First-principles data

formula	space group	case	theory	result
half-Heusler HfPtSn	-	-	r2SCAN+rVV10	largest principal effective mass of holes 0.639 m_0; energy separation to the next band at the valence band maximum 0.00 eV; electron DOS effective mass m*_DOS (limited) 1.75 m_0
RuTi	Pm-3m	on the lattice of RuAl	PW91	K0 295 GPa